Computed values

At the DFT-r2SCAN level, In$_6$LuO$_2$Sc in Fm$\bar{3}$m (on the lattice of Y6LuScO2) shows a nearest-neighbor distance averaged over all atoms of 2.652 angstrom and a mean In-site bond distance (CN = 2) of 2.449 angstrom.
At the DFT-r2SCAN level, C40 chromium disilicide in P6$_2$22 (-3.6% uniaxial strain along [0001], other dimensions held) shows a nearest-neighbor distance averaged over all atoms of 2.389 angstrom, a shortest Cr–neighbor distance in the first coordination shell of 2.390 angstrom and a longest Cr–neighbour distance in the first coordination sphere of 2.523 angstrom.
According to HSE06+D3, a sheet of PtSSe in R$\bar{3}$m (4 layers) has a nearest-neighbor distance averaged over all atoms of 2.422 angstrom, a thickness d from the bottommost to the topmost atom of 19.10 angstrom and an average layer spacing d$_{avg}$ of 5.537 angstrom.
At the DFT-r2SCAN level, Ge$_3$La$_2$PdRh$_2$ in Amm2 (on the lattice of La2Rh2PdSi3) shows a nearest-neighbor distance averaged over all atoms of 2.630 angstrom and an average distance from the Ge site to its first coordination shell of 2.453 angstrom.
At the DFT-r2SCAN level, Cu$_3$PtTa$_2$ in R$\bar{3}$m (on the lattice of Ta2PtAl3) shows a nearest-neighbor distance averaged over all atoms of 2.648 angstrom and a mean Cu-site bond distance (CN = 6) of 2.551 angstrom.
According to DFT-r2SCAN, CrTi$_2$ in Cmcm (+2.4% uniaxial strain along [010], other dimensions held) has a nearest-neighbor distance averaged over all atoms of 2.483 angstrom, a shortest Ti–neighbor distance in the first coordination shell of 2.481 angstrom and a longest Ti–neighbour distance in the first coordination sphere of 3.068 angstrom.
At the DFT-r2SCAN level, Hg2Zn2Se3Te in Cm (on the lattice of Cd2Zn2Se3Te) shows a nearest-neighbor distance averaged over all atoms of 2.519 angstrom and a mean Hg-site bond distance (CN = 4) of 2.672 angstrom.
According to DFT-r2SCAN, AgPt$_2$Sc in P4/mmm (on the lattice of ScPt2Zn) has a nearest-neighbor distance averaged over all atoms of 2.750 angstrom and a mean Ag-site bond distance (CN = 10) of 2.790 angstrom.
At the DFT-r2SCAN level, BiIn$_2$S$_4$ in Imma (+4.5% uniaxial strain along [010], other dimensions held) shows a nearest-neighbor distance averaged over all atoms of 2.692 angstrom, a shortest S–neighbor distance in the first coordination shell of 2.633 angstrom and a longest S–neighbour distance in the first coordination sphere of 2.862 angstrom.
At the DFT-PBEsol level, CoPt$_7$ in Fm$\bar{3}$m (on the lattice of Ru7Co) shows a nearest-neighbor distance averaged over all atoms of 2.640 angstrom and a mean Pt-site bond distance (CN = 12) of 2.640 angstrom.
At the DFT-HSE06 level, AlN$_2$Sc in I4$_1$/amd (-4.5% biaxial strain in the (110) plane, other dimensions held) shows a nearest-neighbor distance averaged over all atoms of 1.943 angstrom, a shortest Sc–neighbor distance in the first coordination shell of 2.095 angstrom and a longest Sc–neighbour distance in the first coordination sphere of 2.136 angstrom.
At the DFT-HSE06 level, Mg$_2$S$_5$Zn$_3$ in R3m (+3.38% shear strain between [1-100] and [11-20]) shows a nearest-neighbor distance averaged over all atoms of 2.371 angstrom, a shortest Mg–neighbor distance in the first coordination shell of 2.409 angstrom and a longest Mg–neighbour distance in the first coordination sphere of 2.455 angstrom.